A Ga_Zr⁰ center (9-fold site) in Ga₃Cu₂Zr₂ (space group P2₁/m, monoclinic) (calculated in a cell of 28 atoms) was studied in PBEsol, where its density of states within about 0.4 eV of the Fermi level equals 0.400 states/eV per atom.
Within HSE06, a Zn_Ni center in NiBiF₆ (space group R3̄, rhombohedral) (site fraction 1/4) is found to have a density of states within about 0.4 eV of the Fermi level of 0.041 states/eV per atom.
Ga₃Y₆Mg₂Si (space group I4mm, tetragonal) (-2.4% biaxial strain in (001), no Poisson relaxation) was studied in rev-vdW-DF2, where its density of states within about 0.4 eV of the Fermi level equals 0.649 states/eV per atom.
Within HSE06, a La_Ba center in ZnNiPdBa (space group R3m, rhombohedral) (site fraction 1/8) is found to have a density of states within about 0.4 eV of the Fermi level of 0.369 states/eV per atom.
Pt₅PdNb₄ (space group Cmmm, orthorhombic) was studied in r2SCAN, where its density of states within about 0.4 eV of the Fermi level equals 0.617 states/eV per atom and its energy of mixing from Nb2Pt3 and Nb2Pd3 in the I4/mmm structure equals 23.22 meV/atom.
WFr₂OCl₅ (space group I4mm, tetragonal) was studied in LDA, where its density of states within about 0.4 eV of the Fermi level equals 0.294 states/eV per atom.
Within vdW-DF, Rh₂AuIr₁₃ (space group C2, monoclinic) (distant dopant pair) is found to have a density of states within about 0.4 eV of the Fermi level of 1.014 states/eV per atom.
PdPtBa₄Br₂ (space group P2/m, monoclinic) was studied in r2SCAN, where its density of states within about 0.4 eV of the Fermi level equals 0.527 states/eV per atom.
Within MS-B86bl, a Hf_La center in Ga₂ScLa (space group P4/mmm, tetragonal) (site fraction 1/8) is found to have a density of states within about 0.4 eV of the Fermi level of 0.611 states/eV per atom.
Within r2SCAN, a v_Au⁰ center (site 1 of 3) in ZnAu₄Ba₂Ge₃ (space group P4̄m2, tetragonal) (calculated in a cell of 30 atoms) is found to have a density of states within about 0.4 eV of the Fermi level of 0.420 states/eV per atom.
Al₂CoPt₂MnTi₂ (space group C222, orthorhombic) (C222 atomic arrangement) was studied in HSE06, where its density of states within about 0.4 eV of the Fermi level equals 0.074 states/eV per atom, its spin polarisation near the Fermi level equals 72.04 % and its largest spin moment on one atom equals 1.831 μB.
MoNb₂TaC₄ (space group P1̄, triclinic) (P1̄ atomic arrangement) was studied in r2SCAN+SOC (remark: doubtful: the cells may differ in a second way, such as a distortion that only some of them made, so their differences needn't come from the stated change), where its density of states within about 0.4 eV of the Fermi level equals 0.287 states/eV per atom.